Calculated properties

When PtAu (space group P63/mmc) is calculated with DFT (LDA), the cell volume V is 63.09 Å³ and the number of atoms in the cell is 4.